DFT (r2SCAN) predicts that Ca3BiO3Cl3 [Pnma] has a molar heat capacity at constant volume at 50 K of 62 J/(mol K), a molar heat capacity at constant volume at 100 K of 129 J/(mol K), a molar heat capacity at constant volume at 200 K of 194 J/(mol K), a molar heat capacity at constant volume at 298 K of 219 J/(mol K), a molar heat capacity at constant volume at 600 K of 241 J/(mol K) and a molar heat capacity at constant volume at 1000 K of 246 J/(mol K).
DFT (r2SCAN) gives BaRu(AsO4)2 [P-3] a molar heat capacity at constant volume at 50 K of 50 J/(mol K), a molar heat capacity at constant volume at 100 K of 106 J/(mol K), a molar heat capacity at constant volume at 200 K of 179 J/(mol K), a molar heat capacity at constant volume at 298 K of 221 J/(mol K), a molar heat capacity at constant volume at 600 K of 272 J/(mol K) and a molar heat capacity at constant volume at 1000 K of 289 J/(mol K).